monoclinic TaCsAsPO8 in Cm, monoclinic / r2SCAN+rVV10 / unit cell volume: 399.5 Å³ / number of atoms in the cell: 24 / volume per atom: 16.65 Å³
W3ZrSe4Te4 in P3m1 / rev-vdW-DF2 / unit cell volume (Z = 1): 286.3 Å³